Simulation summary

crystal, system, functional, remark, result, measured
CsPbF3(100) covered by ThNi2(0001), -, r2SCAN+rVV10 with HSE06 band edges, this method failed a lab check: a barrier's change between two metals on one substrate, electron injection barrier 0.955 eV; hole injection barrier 1.81 eV, -
As2Se3(010) covered by Pd16S7(110), -, r2SCAN+rVV10 with HSE06 band edges, this method failed a lab check: a barrier's change between two metals on one substrate, electron injection barrier 0.980 eV; hole injection barrier 0.984 eV, -
CaF2(111) (fluorite type) with a Sb(0001) overlayer, -, r2SCAN+rVV10 with HSE06 band edges, -, electron injection barrier 4.18 eV, -
ZrO2(111) (baddeleyite structure) with a Cu(111) overlayer, -, r2SCAN+rVV10 with HSE06 band edges, -, electron injection barrier 1.35 eV, "Cu on ZrO2: Schottky barrier for electrons = 3.25 eV (ALD film on (100) Si, internal photoemission)"
MoSe2(0001) covered by hexagonal La(0001), -, r2SCAN+rVV10 with HSE06 band edges, this method failed a lab check: a barrier's change between two metals on one substrate, electron injection barrier 0.44 eV; hole injection barrier 0.97 eV, -
InP(110) covered by Fe3O4(110), -, r2SCAN+rVV10 with HSE06 band edges, this method failed a lab check: a barrier's change between two metals on one substrate, electron injection barrier 0.79 eV; hole injection barrier 0.59 eV, -
InGaSb2(001) [zincblende (100)] covered by tetragonal YSi2(001), -, r2SCAN+rVV10 with HSE06 band edges, this method failed a lab check: a barrier's change between two metals on one substrate, electron injection barrier 0.0668 eV; hole injection barrier 0.0457 eV, -
LaSi2 on AlN(000-1), -, r2SCAN with HSE06 band edges, this method failed its lab check, electron injection barrier 3.14 eV; hole injection barrier 2.47 eV, -
ZrB12/Si(111) interface, -, r2SCAN with HSE06 band edges, this method failed its lab check, electron injection barrier 0.31 eV; hole injection barrier 0.81 eV, -
MgSiN2(010) (β-NaFeO2 type) with an Ag(111) overlayer, -, r2SCAN+rVV10 with HSE06 band edges, -, electron injection barrier 2.97 eV, -
CuGaSe2(101) covered by Ni2Si(100), -, r2SCAN+rVV10 with HSE06 band edges, this method failed a lab check: a barrier's change between two metals on one substrate, electron injection barrier 0.489 eV; hole injection barrier 0.874 eV, -
BaZnOS(010) covered by IrO2(110), -, r2SCAN+rVV10 with HSE06 band edges, this method failed a lab check: a barrier's change between two metals on one substrate, electron injection barrier 1.88 eV; hole injection barrier 1.50 eV, -
CuZn(110) on Y2SiO5(−111) (X2 oxyorthosilicate structure), -, r2SCAN+rVV10 with HSE06 band edges, -, electron injection barrier 2.84 eV, -
Hf(0001) on K-ended KMgF3(001) (cubic perovskite structure), -, r2SCAN+rVV10 with HSE06 band edges, -, electron injection barrier 2.57 eV, -
Y/ZnS(110) interface, -, r2SCAN with HSE06 band edges, this method failed a lab check: a barrier's change between two contacts on one III–V crystal; this method failed a lab check: a barrier's change between two nitrides or other such compounds on Si or Ge, electron injection barrier 1.10 eV; hole injection barrier 2.26 eV, -
V3Sb/AlGaN2(10-10) interface, -, r2SCAN with HSE06 band edges, this method failed its lab check, electron injection barrier 1.21 eV; hole injection barrier 2.98 eV, -
Ta(110) on ZrO2-ended BaZrO3(001) (cubic perovskite structure), -, r2SCAN+rVV10 with HSE06 band edges, -, electron injection barrier 0.832 eV, -
ZrO2(001) (baddeleyite structure) with a Cr(110) overlayer, -, r2SCAN+rVV10 with HSE06 band edges, -, electron injection barrier 1.12 eV, -
amorphous Ta0.6Ge0.4O2.3/Ge interface, -, r2SCAN with hybrid band edges, a learned potential made the glass; this method failed its lab check, conduction band offset (Ta0.6Ge0.4O2.3 relative to Ge) 1.838 eV; valence band offset (hole barrier) 3.802 eV, -
C49-TiSi2/Cd2SeTe(001) interface, -, r2SCAN with HSE06 band edges, this method failed a lab check: a barrier's change between two contacts on one III–V crystal; this method failed a lab check: a barrier's change between two nitrides or other such compounds on Si or Ge, electron injection barrier -0.12 eV; hole injection barrier 1.21 eV, -
YOF(0001) (rhombohedral oxyfluoride type) with a Ta(110) overlayer, -, r2SCAN+rVV10 with HSE06 band edges, -, electron injection barrier 2.59 eV, -
Ca2ZnN2(001) covered by Ni2Si(100), -, r2SCAN+rVV10 with HSE06 band edges, this method failed a lab check: a barrier's change between two metals on one substrate, electron injection barrier 0.36 eV; hole injection barrier 1.24 eV, -
Zn/4H-SiC(0001) interface, -, r2SCAN with HSE06 band edges, this method failed its lab check, electron injection barrier 1.50 eV; hole injection barrier 1.63 eV, -
ErH2/AlGaN2(000-1) interface, -, r2SCAN with HSE06 band edges, this method failed its lab check; 4f levels left out, electron injection barrier 1.00 eV; hole injection barrier 3.18 eV, -
Pd in place of Ni at the interface of NiSi(001) on Si(001), 1.12×10¹⁴ per cm², r²SCAN, an idealized interface; this method failed its lab check, n-type Schottky barrier height 0.66 eV; Schottky barrier height for holes 0.12 eV, -
InP(110) covered by FeAl6(001), -, r2SCAN+rVV10 with HSE06 band edges, this method failed a lab check: a barrier's change between two metals on one substrate, electron injection barrier 0.385 eV; hole injection barrier 0.997 eV, -
SnS2(0001) covered by YSi(010), -, r2SCAN+rVV10 with HSE06 band edges, this method failed a lab check: a barrier's change between two metals on one substrate, electron injection barrier 0.31 eV; hole injection barrier 1.97 eV, -
"V3Si/Si(110) interface, with segregated C", -, r2SCAN with HSE06 band edges, this method failed its lab check, electron injection barrier 0.33 eV; hole injection barrier 0.79 eV, -
BaZrN2(001) covered by Bi(01-12), -, r2SCAN+rVV10 with HSE06 band edges, this method failed a lab check: a barrier's change between two metals on one substrate, electron injection barrier 1.44 eV; hole injection barrier 0.55 eV, -
Fm-3m Pt(111) on Fd-3m Y2Ti2O7(110), -, r2SCAN+rVV10 with HSE06 band edges, this method failed a lab check: a barrier's change between two metals on one substrate, electron injection barrier 1.77 eV; hole injection barrier 2.73 eV, -
SrSiO3(10-1) covered by Sb2Te(0001), -, r2SCAN+rVV10 with HSE06 band edges, this method failed a lab check: a barrier's change between two metals on one substrate, electron injection barrier 2.56 eV; hole injection barrier 3.89 eV, -
Sc2O3(110) (bixbyite type) with a Pd(111) overlayer, -, r2SCAN+rVV10 with HSE06 band edges, -, electron injection barrier 2.95 eV, -